Computed values

PBE run on nickel gold germanide (Ni7Au6Ge2) (Fd-3m, no. 227) finished: unit cell volume (Z = 8) = 1754 Å³